formula & space group & theory & result \\
\hline
NaB$_5$C & P4/nmm, #129 & PBE & unit cell volume (Z = 2) 134.8 Å³; volume per atom 9.630 Å³ \\
TaW$_2$B & I4$_1$/amd, #141 & r2SCAN & unit cell volume 434.9 Å³; number of formula units Z 8 \\